[HSE06 hybrid DFT] UBa2Na3Se6 in C2/m: calculated band-gap energy = 2.13 eV
[HSE06 hybrid DFT] monoclinic HfO2 in P2_1/c, defect pair of F in an interstitial position and a substitutional Ti impurity at the Hf site (remark: the host may rearrange around Ti_Hf–F_i(0); Ti_Hf–F_i can rearrange into a lower defect; shallow levels aren't counted): most positive stable charge state = 0 e
[r²SCAN + spin-orbit coupling] PtPd12Fe3 in P4/mmm: spin magnetisation = 0.73 T
[r2SCAN meta-GGA] NaBiMo2O6 in Fm-3m: middle principal plasma frequency normalised by the highest = 0.77, flat-surface solar absorptance = 33 %, visible light transmittance of a film 10 nm thick = 67 %, plasmonic figure of merit −ε′/ε″ at 633 nm = 1.72, optical reflectivity at a wavelength of 633 nm = 75 %, color coordinate difference a* − b* = -27
[r²SCAN + spin-orbit coupling] Ba2BiScO5 in Cmc21, electrons: S (300 K, doping 1e+18 cm⁻³) = -602 uV/K, S (300 K, doping 1e+19 cm⁻³) = -404 uV/K, S (300 K, doping 1e+20 cm⁻³) = -211 uV/K, S (300 K, doping 1e+21 cm⁻³) = -62 uV/K
[r2SCAN meta-GGA] AuNbTa in P2_1/m: DOS(E_F) (with SOC) = 0.66 per eV per atom
[PET-OMat-S (machine-learned potential)] CrNaCs2I6 in P-3m1 (remark: without LO-TO splitting): highest phonon wavenumber at q = 0 (without LO–TO splitting) = 210 cm⁻¹
[HSE06 hybrid DFT] MgZn5S2Se2Te2 in C2: highest zone-center phonon frequency of the computed cell = 323.2 cm⁻¹, Mg3SSeTe–Zn3SSeTe mixing energy (Imm2 endmembers as reference) = -8.496 meV atom⁻¹
[r²SCAN+rVV10 shifted to the HSE06 gap] luneburgite Mg3[BPO4(OH)3]2·6H2O: zero-frequency electronic refractive index = 1.54, optical permittivity ε_opt = 2.36, refractive index n (λ = 589 nm) = 1.54, birefringence in the long-wavelength limit = 0.024, birefringence at 589 nm = 0.024, Abbe no. = 93 [measured: refractive index = 1.54 (lueneburgite, at 589 nm)]
[r²SCAN + spin-orbit coupling] IrFe14V in Cmmm: m_orb(V) for M ∥ a = -0.033 μ_B
[r2SCAN meta-GGA] HfBiLiS4 in Imma: elastic constant C44 = 31.2 GPa, elastic constant C55 = 31.5 GPa, elastic constant C66 = 16.1 GPa
[r²SCAN+U+rVV10] CsNiRuBr6 in P312: magnetization M = 0.00 μB/atom
[r2SCAN meta-GGA] La2PdPtZn4 in Amm2: bulk modulus = 78 GPa
[r²SCAN+rVV10] TiAg2CsCl8 in P-1: mean Cs Bader volume = 37.7 Å³, mean Ag Bader volume = 19.3 Å³, mean Ti Bader volume = 8.2 Å³, mean Cl Bader volume = 29.4 Å³
[r2SCAN meta-GGA] Ti10GaSb5 in I422: ρλ along the worst axis = 31.2 ×10⁻¹⁶ Ω m², spin polarisation of the current = 4 %
[a learned potential] amorphous La0.4Si0.37Y0.17Ti0.06O1.025N0.46: mass density = 4.904 g/cm^3, total atomic number density = 68.693 atoms/nm³, mean coordination number (CN) of cations = 5.697
[r²SCAN+rVV10] Sn2Ba3O7 in Cmmm: mean Ba Bader volume = 22.9 Å³, mean Sn Bader volume = 9.4 Å³, mean O Bader volume = 13.8 Å³
[DFT (PBEsol)] AuCs2F in R-3m: lowest ω_opt(Γ) (< 0 if imaginary) = 44.26 cm⁻¹
[r2SCAN meta-GGA] ordered MgInBr0.5Cl2.5 in I4/mmm: hole effective mass (harmonic mean over directions) = 0.771 mₑ, highest zone-center phonon frequency of the computed cell = 289.8 cm⁻¹
[PET-OMat-S (machine-learned potential)] W2Co3Cu in R-3m, on the lattice of Nb2Co3Cu: elastic tensor component C44 = 93.27 GPa, polycrystalline Poisson's ratio ν (Hill average) = 0.293, aggregate compressional wave velocity V_P = 5.069 km/s, shear sound speed (polycrystalline) = 2.742 km/s, θ_D from the mean sound velocity = 387.4 K
[r²SCAN shifted to the HSE06 gap + spin-orbit coupling] LuLi3I6 in C2: zero-frequency electronic refractive index = 2.04, optical permittivity ε_opt = 4.15, refractive index n (λ = 589 nm) = 2.10, birefringence in the long-wavelength limit = 0.014, birefringence at 589 nm = 0.017, Abbe no. = 21
[r2SCAN meta-GGA] GaV8C4 in C2/m, (114)-oriented surface, GaV8C4-terminated, with GaV8C4 beneath: C surface-atom displacement along the outward normal, referenced to the slab center = 0.07 angstrom, Ga surface-atom displacement along the outward normal, referenced to the slab center = -0.16 angstrom
[r²SCAN+rVV10 shifted to the HSE06 gap] RePdCl6 in C2/m: calculated excess of the optical onset over the energy gap = 0.23 eV, optical absorption edge at 10 μm⁻¹ (direct transitions only) = 2.01 eV, α_dir(589 nm) = 13 per μm, ideal solar cell efficiency for a 0.5 μm thick absorber with direct absorption only = 19.1 %
[r²SCAN+rVV10 with HSE06 band edges] SnAg2TeSe2 in Cmc2_1, Sn vacancy, in the growth environment that most promotes this defect: E_f(q = +2, E_F = E_VBM) = 1.86 eV, E_f(q = 0, E_F = E_VBM) = 1.26 eV, E_f(q = -1, E_F = E_VBM) = 1.94 eV, E_f(q = -2, E_F = E_VBM) = 2.71 eV, E_f(q = -3, E_F = E_VBM) = 4.03 eV
[r2SCAN meta-GGA] Ba2Zn2P2O11Te in P2_1/c: energy above hull (E_hull) = 0.0 meV atom⁻¹, cohesion energy = 5.05 eV/atom, ρ = 4.79 g/cm^3, E_form (SOC) = -2.416 eV/atom
[r2SCAN meta-GGA] AgCuSrSiSSe3 in P1, at the lattice parameters of SrCuAgGeSSe3 (remark: without LO-TO splitting): highest phonon wavenumber at q = 0 (without LO–TO splitting) = 481 cm⁻¹
[r2SCAN meta-GGA] Ba3TiMoO8 in R3m: NLO coefficient d_powder = 1.82 pm/V, d_max for E(2ω) ∥ E(ω) = 2.10 pm/V, Miller coefficient = 0.098 pm/V
[r2SCAN meta-GGA] AuCuRb2F8 in Immm: hole effective mass along the b axis = 4.6 mₑ, hole effective mass along a = 14 mₑ
[HSE06 hybrid DFT] Ti3Fe2Zn in P4/mmm, at 2.5 GPa: lowest ω_opt(Γ) (< 0 if imaginary) = 122.3 cm⁻¹
[r²SCAN+U+rVV10] Ag2CuSe2O6 in C2/m: magnetic polarization J = 0.072 T
[r²SCAN+U] MnTi3V2P6O24 in R3: energy above hull (E_hull) = 28 meV atom⁻¹, ρ = 3.26 g/cm^3
[HSE06 hybrid DFT] IrCaB in C2/m: calculated band-gap energy = 0.00 eV